DFT results

UCsO<sub>3</sub>Cl (space group P2<sub>1</sub>/m) was studied in HSE06, where its calculated least direct gap equals 3.79 eV, its calculated band gap with spin-orbit coupling equals 3.23 eV and its calculated least direct gap with spin-orbit coupling equals 3.23 eV.
Within r²SCAN, Ga<sub>5</sub>PdSr<sub>2</sub> (space group Cmcm) is found to have a unscreened plasma energy of free electrons of 3.04 eV, a least unscreened plasma energy over polarisations of 2.13 eV, a lowest plasmon of 12.17 eV, a plasmonic quality −ε1/ε2 at 633 nm of 0.10, a sunlight absorbed by an opaque piece of 38 % and a daylight through a 10 nm film of 21 %.
Within HSE06 + SOC, holes in the valence band of Ag<sub>2</sub>GeTe<sub>2</sub>S (space group Cmc2<sub>1</sub>) is found to have a Seebeck coefficient at 300 K (doping 1e+18 per cm³) of 548 μV/K, a Seebeck coefficient at 300 K (doping 1e+19 per cm³) of 350 μV/K, a Seebeck coefficient at 300 K (doping 1e+20 per cm³) of 161 μV/K and a Seebeck coefficient at 300 K (doping 1e+21 per cm³) of 47 μV/K.
Electrons in the conduction band of WIn<sub>2</sub>O<sub>6</sub> (space group P4<sub>2</sub>/mnm) was studied in HSE06 + SOC, where its Seebeck coefficient at 300 K (doping 1e+18 per cm³) equals -443 μV/K, its Seebeck coefficient at 300 K (doping 1e+19 per cm³) equals -250 μV/K, its Seebeck coefficient at 300 K (doping 1e+20 per cm³) equals -92 μV/K and its Seebeck coefficient at 300 K (doping 1e+21 per cm³) equals -25 μV/K.